DFT results

[r2SCAN] K2MgMoO10As2 [P1]: magnetic moment = 0.00 μB per formula unit
[r2SCAN] CrBaS3 [P6_3/mmc] (remark: other calculations of this phase find no net moment): net magnetic moment = 2.04 μB per formula unit